Calculated properties

DFT (r2SCAN) gives RhMnBi2O8 [No. 65] (remark: metallic, and in good metals electrons carry most of the heat) a B/G ratio of 2.48, a speed of sound (longitudinal) of 5.85 km/s, a shear-wave speed c_s of 3.00 km/s, a mean sound speed of 3.36 km/s, a Debye temp. of 435 K and a κ_min of 1.2 W/m·K.

DFT (r2SCAN) gives Ni2Mg2Ge [No. 71] (remark: metallic, and in good metals electrons carry most of the heat) a B/G ratio of 1.85, a speed of sound (longitudinal) of 5.67 km/s, a shear-wave speed c_s of 3.18 km/s, a mean sound speed of 3.54 km/s, a Debye temp. of 426 K and a κ_min of 1.1 W/m·K.

DFT (r2SCAN) gives MnRuGe [P-62m] (remark: metallic, and in good metals electrons carry most of the heat) a B/G ratio of 2.16, a speed of sound (longitudinal) of 5.61 km/s, a shear-wave speed c_s of 3.00 km/s, a mean sound speed of 3.35 km/s, a Debye temp. of 410 K and a κ_min of 1.1 W/m·K.

DFT (r2SCAN) gives Ba2LaC3O9F [No. 11] a B/G ratio of 2.16, a speed of sound (longitudinal) of 4.96 km/s, a shear-wave speed c_s of 2.65 km/s, a mean sound speed of 2.96 km/s, a Debye temp. of 369 K and a κ_min of 1.0 W/m·K.

DFT (r2SCAN) predicts that RhAl6Si2 [P-62m] (remark: metallic, and in good metals electrons carry most of the heat) has a B/G ratio of 1.56, a speed of sound (longitudinal) of 7.27 km/s, a shear-wave speed c_s of 4.27 km/s, a mean sound speed of 4.73 km/s, a Debye temp. of 562 K and a κ_min of 1.4 W/m·K.

DFT (r2SCAN) gives CoNi3 [Cmmm] (remark: metallic, and in good metals electrons carry most of the heat) a B/G ratio of 2.18, a speed of sound (longitudinal) of 6.18 km/s, a shear-wave speed c_s of 3.30 km/s, a mean sound speed of 3.68 km/s, a Debye temp. of 500 K and a κ_min of 1.5 W/m·K.

DFT (r2SCAN) gives Nb6GaSb [Pm-3] (remark: metallic, and in good metals electrons carry most of the heat) a B/G ratio of 2.89, a speed of sound (longitudinal) of 5.43 km/s, a shear-wave speed c_s of 2.64 km/s, a mean sound speed of 2.97 km/s, a Debye temp. of 338 K and a κ_min of 0.87 W/m·K.

DFT (r2SCAN) gives In4AuIr [No. 123] (remark: metallic, and in good metals electrons carry most of the heat) a B/G ratio of 3.33, a speed of sound (longitudinal) of 3.59 km/s, a shear-wave speed c_s of 1.66 km/s, a mean sound speed of 1.87 km/s, a Debye temp. of 198 K and a κ_min of 0.48 W/m·K.

r²SCAN+rVV10 predicts that VAg3SeS3 [No. 160] has a B/G ratio of 2.98, a speed of sound (longitudinal) of 2.95 km/s, a shear-wave speed c_s of 1.42 km/s, a mean sound speed of 1.60 km/s, a Debye temp. of 160 K and a κ_min of 0.36 W/m·K.

DFT (r2SCAN) predicts that Ga2Zn4Mg [No. 2] (remark: metallic, and in good metals electrons carry most of the heat) has a B/G ratio of 2.87, a speed of sound (longitudinal) of 3.81 km/s, a shear-wave speed c_s of 1.86 km/s, a mean sound speed of 2.09 km/s, a Debye temp. of 245 K and a κ_min of 0.65 W/m·K.

DFT (r2SCAN) predicts that beryllium diphosphide [No. 15] has a B/G ratio of 1.22, a speed of sound (longitudinal) of 8.92 km/s, a shear-wave speed c_s of 5.58 km/s, a mean sound speed of 6.15 km/s, a Debye temp. of 730 K and a κ_min of 1.8 W/m·K.

r²SCAN+U+rVV10 gives Fe3(SO4)2(OH)5·2H2O [No. 1] a B/G ratio of 1.32, a speed of sound (longitudinal) of 5.70 km/s, a shear-wave speed c_s of 3.50 km/s, a mean sound speed of 3.86 km/s, a Debye temp. of 551 K and a κ_min of 1.6 W/m·K.

DFT (r2SCAN) predicts that Be3Ta [No. 166] (remark: metallic, and in good metals electrons carry most of the heat) has a B/G ratio of 1.13, a speed of sound (longitudinal) of 6.68 km/s, a shear-wave speed c_s of 4.26 km/s, a mean sound speed of 4.68 km/s, a Debye temp. of 639 K and a κ_min of 1.8 W/m·K.

r²SCAN+rVV10 predicts that Sc2LaTe4 [No. 63] (remark: metallic, and in good metals electrons carry most of the heat) has a B/G ratio of 2.11, a speed of sound (longitudinal) of 3.95 km/s, a shear-wave speed c_s of 2.13 km/s, a mean sound speed of 2.38 km/s, a Debye temp. of 228 K and a κ_min of 0.47 W/m·K.

DFT (r2SCAN) predicts that Ag4Sr2SbAs3 [No. 115] (remark: metallic, and in good metals electrons carry most of the heat) has a B/G ratio of 4.40, a speed of sound (longitudinal) of 3.51 km/s, a shear-wave speed c_s of 1.46 km/s, a mean sound speed of 1.66 km/s, a Debye temp. of 173 K and a κ_min of 0.44 W/m·K.

DFT (r2SCAN) predicts that MoNa3O4F [No. 62] has a B/G ratio of 1.75, a speed of sound (longitudinal) of 4.69 km/s, a shear-wave speed c_s of 2.67 km/s, a mean sound speed of 2.97 km/s, a Debye temp. of 360 K and a κ_min of 0.93 W/m·K.

DFT (r2SCAN) predicts that ScCa2F7 [No. 14] has a B/G ratio of 2.11, a speed of sound (longitudinal) of 6.23 km/s, a shear-wave speed c_s of 3.36 km/s, a mean sound speed of 3.75 km/s, a Debye temp. of 487 K and a κ_min of 1.4 W/m·K.

r²SCAN+rVV10 predicts that HfTeSe4 [C2/m] has a B/G ratio of 1.49, a speed of sound (longitudinal) of 3.07 km/s, a shear-wave speed c_s of 1.83 km/s, a mean sound speed of 2.02 km/s, a Debye temp. of 201 K and a κ_min of 0.42 W/m·K.

DFT (r2SCAN) gives BaCa5 [P4/mmm] (remark: metallic, and in good metals electrons carry most of the heat) a B/G ratio of 2.10, a speed of sound (longitudinal) of 3.57 km/s, a shear-wave speed c_s of 1.93 km/s, a mean sound speed of 2.15 km/s, a Debye temp. of 178 K and a κ_min of 0.32 W/m·K.

DFT (r2SCAN) predicts that La4AgO7 [C2/m] has a B/G ratio of 2.30, a speed of sound (longitudinal) of 5.23 km/s, a shear-wave speed c_s of 2.75 km/s, a mean sound speed of 3.07 km/s, a Debye temp. of 365 K and a κ_min of 0.95 W/m·K.

r²SCAN+rVV10 gives Bi4SnTe7 [P-3m1] a B/G ratio of 1.60, a speed of sound (longitudinal) of 2.79 km/s, a shear-wave speed c_s of 1.63 km/s, a mean sound speed of 1.81 km/s, a Debye temp. of 165 K and a κ_min of 0.32 W/m·K.

DFT (r2SCAN) gives Dy3AlC [Pm-3m] (remark: metallic, and in good metals electrons carry most of the heat) a B/G ratio of 1.22, a speed of sound (longitudinal) of 4.82 km/s, a shear-wave speed c_s of 3.01 km/s, a mean sound speed of 3.32 km/s, a Debye temp. of 347 K and a κ_min of 0.74 W/m·K.

DFT (r2SCAN) gives RhGeS [No. 4] a B/G ratio of 1.64, a speed of sound (longitudinal) of 6.08 km/s, a shear-wave speed c_s of 3.53 km/s, a mean sound speed of 3.92 km/s, a Debye temp. of 459 K and a κ_min of 1.1 W/m·K.

r²SCAN+rVV10 predicts that 2H-niobium diselenide [No. 194] (remark: metallic, and in good metals electrons carry most of the heat) has a B/G ratio of 1.66, a speed of sound (longitudinal) of 3.61 km/s, a shear-wave speed c_s of 2.09 km/s, a mean sound speed of 2.32 km/s, a Debye temp. of 245 K and a κ_min of 0.55 W/m·K. In experiments on it, the Debye temperature is 210 K.